{"compound": "Ti4NbCu3", "space_group": "P4/mmm", "method": "PBEsol", "minimum optical phonon frequency ω_min at the Γ point (imaginary modes negative) [cm⁻¹]": 79.80}
{"compound": "tetragonal TaPt6Sn", "space_group": "P4/mmm", "method": "MACE-MPA-0 (machine-learned potential)", "E_form [eV/atom]": -0.55}
{"compound": "tetragonal HfTi2InC", "space_group": "P4/mmm", "method": "SOGGA", "remark": "without LO-TO splitting", "highest Γ-point phonon frequency [cm⁻¹]": 650}
{"compound": "orthorhombic ZnAl2O4", "space_group": "Cmcm", "method": "r2SCAN", "CBM effective mass [m_e]": 0.35}
{"compound": "monoclinic HfZr3O8", "space_group": "C2/m", "system": "on the lattice of HfTi3O8", "method": "revTPSS", "remark": "doubtful: a control may not isolate what it is meant to, or may not be quite as described", "theoretical energy gap [eV]": 4.09}
{"compound": "rhombohedral Tl2SrInI6", "space_group": "R3", "method": "r²SCAN+rVV10", "energy above hull (E_hull) [meV atom⁻¹]": 100, "cohesive energy of the solid [eV/atom]": 2.76, "density ρ [g/cm3]": 5.14, "formation energy with SOC [eV/atom]": -0.913}
{"compound": "In0.58Sn0.28Mg0.14O1.57 glass", "method": "r2SCAN", "remark": "a learned potential made the glass", "dielectric constant κ (static)": 16.319}
{"compound": "orthorhombic Ca3GaAlSn2", "space_group": "Imm2", "method": "r2SCAN", "volume per atom [Å3/atom]": 27.7}